Calculated properties

According to DFT-LDA, c-silicon has a unit-cell volume (8 atoms) of 156.5 Å³.